r2SCAN+rVV10 predicts that a (102) slab of AlZn<sub>2</sub>CuS<sub>4</sub> [I-42m] has a surface energy γ of 0.78 J m⁻².

DFT-r2SCAN gives a (20-1) slab of VCr<sub>2</sub>Te<sub>4</sub> [C2/m] (top layer Te, then Cr, Te and V) a surface energy γ of 0.28 J m⁻².

DFT-r2SCAN predicts that the (100) surface of LaPdAuGe2 [P4/nmm] (8.8 Å film) has a surface energy γ of 1.12 J m⁻².

DFT-r2SCAN predicts that a (211) slab of Al<sub>8</sub>Fe<sub>4</sub>Ce [I4/mmm] has a surface energy γ of 1.82 J m⁻².

r2SCAN+rVV10 predicts that a (001) slab of Fe<sub>2</sub>Rb<sub>4</sub>S<sub>5</sub> [P-1] (top layer S, then Rb) has a surface energy γ of 0.37 J m⁻².

DFT-r2SCAN gives the (11-28) surface of HfMoC2 [P63/mmc] a surface energy γ of 2.97 J m⁻².

DFT-r2SCAN predicts that a (100) slab of Bi<sub>2</sub>AuNa<sub>2</sub> [C2/m] has a surface energy γ of 0.31 J m⁻².

DFT-r2SCAN predicts that a (201) slab of Cd<sub>3</sub>GeO<sub>5</sub> [P4/nmm] has a surface energy γ of 0.93 J m⁻².